silver selenogallate (AgGaSe2) (space group P4̄m2), element: Ag; a learned potential, harmonic, at constant volume, on a structure that the potential relaxed and DFT didn't; harmonic heat capacity at 298 K by a learned potential 94.8 J/(mol K)
NaYPt₂P₂ (space group P6₃/mmc); a learned potential, harmonic, at constant volume, on a structure that the potential relaxed and DFT didn't; harmonic heat capacity at 298 K by a learned potential 139.2 J/(mol K)
HfZr₂ (space group C2/m); a learned potential, harmonic, at constant volume, on a structure that the potential relaxed and DFT didn't; harmonic heat capacity at 298 K by a learned potential 72.3 J/(mol K)
SrCo2H6 (space group P-31m); a learned potential, harmonic, at constant volume, on a structure that the potential relaxed and DFT didn't; harmonic heat capacity at 298 K by a learned potential 99.9 J/(mol K)